{"compound": "La8Ag2Ga", "space_group": "No. 12", "method": "r2SCAN", "nearest-neighbour La–Ag distance [Å]": 3.00, "nearest-neighbour La–Ga distance [Å]": 3.21}
{"compound": "Hg2ZnCdS4", "space_group": "No. 8", "system": "(1,1) superlattice", "method": "HSE06", "mean interatomic distance between zinc and its 4 nearest neighbouring atoms [Å]": 2.385, "mean interatomic distance between cadmium and its 4 nearest neighbouring atoms [Å]": 2.533}
{"compound": "CaCuSi", "space_group": "P-6m2", "method": "r2SCAN", "free-carrier plasma energy without interband screening [eV]": 5.33, "minimum principal-axis bare plasma energy ħω_p,min [eV]": 3.83, "lowest-energy plasmon [eV]": 3.26, "interband threshold energy Eib [eV]": 0.61, "transparency window width above the plasmon energy [eV]": 0.00, "negative of the ratio of the real to the imaginary part of the permittivity at 633 nm": 0.49}
{"compound": "KMgP(101) surface", "space_group": "No. 129", "system": "outermost layer K, subsurface Mg, from the bulk band edges", "method": "r2SCAN", "surface ionization energy [eV]": 2.81}
{"compound": "Ti2Pd", "system": "(101)-oriented film, around 12 angstroms thick, outermost titanium swapped out for magnesium", "method": "PBEsol", "mean NN distance [Å]": 2.676, "z_max − z_min of the atomic positions [Å]": 10.96, "shortest interatomic distance between a substituted site and the remainder of the film [Å]": 2.743}
{"compound": "chalcopyrite copper indium disulfide", "method": "HSE06", "computed minimum direct band gap [eV]": 1.20, "experiment": "band gap = 1.5 eV (chalcopyrite)"}
{"compound": "K3Fe(PO4)2", "space_group": "No. 164", "method": "r²SCAN+U", "paramagnetic Curie–Weiss temperature [K]": -46}
{"compound": "Ca4Pd4Si3", "space_group": "No. 15", "method": "r2SCAN", "shear modulus [GPa]": 36.9, "Young modulus [GPa]": 95.8, "lateral contraction ratio ν": 0.30, "mass density [g/cm3]": 5.09, "B [GPa]": 78.1, "universal anisotropic index": 0.39}